compound  space group  theory  remark  result
YIn7  P4/mmm, tetragonal  r2SCAN  -  conventional cell volume (8 atoms) 204.6 Å³
MgBe2N2  P-3m1, trigonal  HSE06  -  unit-cell volume 37.60 Å³; number of formula units Z 1; volume per atom 7.520 Å³
PtAu2  P-3m1, trigonal  HSE06  -  unit-cell volume 49.88 Å³; number of formula units Z 1
TlCuGaO4  P21/m, monoclinic  r2SCAN  -  unit-cell volume (14 atoms) 169.7 Å³; volume per atom 12.12 Å³
Ca2Cu5Zn4  Fmmm, orthorhombic  r2SCAN  -  unit cell volume 733.0 Å³; number of formula units Z 4
TiMn6Al6  Imm2, orthorhombic  r2SCAN  -  unit cell volume 380.9 Å³; number of formula units Z 2
WMoO6  P4/n, tetragonal  PET-MAD-S 1.6 (machine-learned potential)  -  unit cell volume 218.7 Å³; number of formula units Z 2; volume per atom 13.67 Å³
Mo3Al5  P4/mmm, tetragonal  PET-OMat-S (machine-learned potential)  -  unit cell volume 122.5 Å³; number of formula units Z 1
MgPd4Ag  Cmmm  r2SCAN  -  volume of the conventional unit cell (12 atoms) 185.3 Å³
simple cubic tin  -  PBE  doubtful  unit cell volume (1 atom) 29.34 Å³
Hf2Ni3Al5  Cmc21, orthorhombic  r2SCAN  -  unit cell volume (Z = 4) 594.0 Å³
Nb2O3  R-3  r2SCAN  -  volume of the unit cell (hexagonal axes, Z = 12) 819.0 Å³